DFT results

Compound; Symmetry; System; Functional; Result
La5 Pb3(0001) surface; P63/mcm; a half-occupied layer of La termination above La3Pb3; DFT-r2SCAN; outward relaxation of surface La atoms relative to the slab center -0.21 Å
Sb1 Te5 Y5(001) surface; C2/m; a half-occupied layer of Te termination above YTe; r²SCAN+rVV10; outward relaxation of surface Te atoms relative to the slab center 0.06 Å
Cu2 Hg1 Sn1 Te4(101) surface; I-42m; a half-occupied layer of Hg termination above Te; r²SCAN+rVV10; outward relaxation of surface Hg atoms relative to the slab center -1.17 Å
Nb1 O7 Y3(102) surface; P-1; O termination above O and O; DFT-r2SCAN; outward relaxation of surface O atoms relative to the slab center 0.00 Å
B2 Fe1 Ta2(100) surface; P4/mbm; a half-occupied layer of Fe termination above B; DFT-r2SCAN; outward relaxation of surface Fe atoms relative to the slab center -0.10 Å
B2 NiGa(111) surface; Pm-3m; a half-occupied layer of Ga termination above Ni; DFT-r2SCAN; outward relaxation of surface Ga atoms relative to the slab center -0.12 Å
Na(H3PO4)(H2PO4) (hemisodium phosphate); P21/c; (10-2)-oriented surface, H termination above H and O; DFT-r2SCAN; outward relaxation of surface H atoms relative to the slab center -0.63 Å
Cr2 Ga1 K1 O8(100) surface; C2/m; O termination above O and Cr; DFT-r2SCAN; outward relaxation of surface O atoms relative to the slab center 0.21 Å
As4 Ca1 Mg5(10-10) surface; P-3m1; a half-occupied layer of CaMg termination above Mg2As2; DFT-r2SCAN; "outward relaxation of surface Ca atoms relative to the slab center -0.28 Å; outward relaxation of surface Mg atoms relative to the slab center -0.81 Å"
Ba2 Ca1 Te3(10-11) surface; P-3m1; a half-occupied layer of Te termination above Ba, Te and Ca; r²SCAN+rVV10; outward relaxation of surface Te atoms relative to the slab center 0.18 Å
MnSnF4; P-1; (1-11) surface, ending in F over F and F; r²SCAN+U; outward relaxation of surface F atoms relative to the slab center 0.14 Å
LiGaO2 (lithium gallate); Pna21; (010)-oriented surface, LiGaO2 termination above LiGaO2; DFT-r2SCAN; "outward relaxation of surface O atoms relative to the slab center -0.05 Å; outward relaxation of surface Li atoms relative to the slab center -0.02 Å; outward relaxation of surface Ga atoms relative to the slab center -0.33 Å"
Ba1 O8 V3(001) surface; P21/m; O termination above Ba; r²SCAN+U; outward relaxation of surface O atoms relative to the slab center 0.10 Å
C18H10Cl8CuF4N2S2(10-1) surface; P-1; H termination above Cl; r²SCAN+rVV10; outward relaxation of surface H atoms relative to the slab center 0.30 Å
Bi1 Ca2 O4(111) surface; Fd-3m; a half-occupied layer of Ca termination above Bi; DFT-r2SCAN; outward relaxation of surface Ca atoms relative to the slab center -0.11 Å
Cu2ZrF8; I222; (001) surface, ending in 2 F over Cu and 2 F; DFT-r2SCAN; outward relaxation of surface F atoms relative to the slab center -2.63 Å
B1 Co2 Nb1(001) surface; P21/c; Nb termination above B; DFT-r2SCAN; outward relaxation of surface Nb atoms relative to the slab center -0.20 Å
Ir4 Si5(100) surface; P21/m; Si termination above IrSi; DFT-r2SCAN; outward relaxation of surface Si atoms relative to the slab center -0.43 Å
β-potassium tetrafluoroargentate(II); -; (10-2)-oriented surface, K termination above F and F; DFT-r2SCAN; outward relaxation of surface K atoms relative to the slab center -0.05 Å
GdOF (gadolinium oxyfluoride); R-3m; (01-12)-oriented surface, OF termination above Gd; DFT-r2SCAN; "outward relaxation of surface F atoms relative to the slab center 0.10 Å; outward relaxation of surface O atoms relative to the slab center -0.10 Å"
Sr4BiO6; R-3c; (11-20) surface, ending in half a plane of Sr2Bi2 over 2 O; DFT-r2SCAN; "outward relaxation of surface Sr atoms relative to the slab center -0.09 Å; outward relaxation of surface Bi atoms relative to the slab center -0.09 Å"
NdNbO4; C2/c; (11-1) surface, ending in O over Nd; DFT-r2SCAN; outward relaxation of surface O atoms relative to the slab center 0.09 Å
delafossite AgRhO2; R-3m; (01-12) surface, ending in O over AgRh; DFT-r2SCAN; outward relaxation of surface O atoms relative to the slab center -0.11 Å
Ba1 Pt1 Si1(110) surface; P213; Ba termination above Ba1 Pt1 Si1; DFT-r2SCAN; outward relaxation of surface Ba atoms relative to the slab center -0.15 Å
β-germanium nitride(0001) surface; P63/m; Ge3N4 termination above Ge3N4; DFT-r2SCAN; outward relaxation of surface Ge atoms relative to the slab center -0.19 Å
Na3BS3; C2/c; (11-1) surface, ending in S over Na; DFT-r2SCAN; outward relaxation of surface S atoms relative to the slab center 0.01 Å
Cr1 F1 In1 O4(001) surface; C2/m; O termination above Cr; DFT-r2SCAN; outward relaxation of surface O atoms relative to the slab center 0.10 Å
VPd3; Pm-3m; (110) surface, ending in half a plane of VPd over 2 Pd; DFT-r2SCAN; "outward relaxation of surface V atoms relative to the slab center -0.29 Å; outward relaxation of surface Pd atoms relative to the slab center -0.02 Å"
F13 K1 Sb4(110) surface; I-4; a half-occupied layer of K termination above F; DFT-r2SCAN; outward relaxation of surface K atoms relative to the slab center -0.55 Å
C5 Hf6(010) surface; C2/m; a half-occupied layer of Hf2C termination above Hf2C2; DFT-r2SCAN; "outward relaxation of surface Hf atoms relative to the slab center -0.20 Å; outward relaxation of surface C atoms relative to the slab center -0.17 Å"
kawazulite (Bi2Te2Se); -; (0001)-oriented surface, Te termination above Bi; r²SCAN+rVV10; outward relaxation of surface Te atoms relative to the slab center -0.02 Å
Cs1 Cu1 La2 Se4(130) surface; Cmcm; a half-occupied layer of Cu termination above Cs; r²SCAN+rVV10; outward relaxation of surface Cu atoms relative to the slab center -0.72 Å